First-principles data

With r2SCAN, we obtain for Ba2SiSe4 in P21/m a unit cell volume (Z = 2) of 431.5 Å³.

With r2SCAN+rVV10, we obtain for C7H5BrO2 in C2/c a unit cell volume of 1278 Å³ and a number of formula units Z of 8.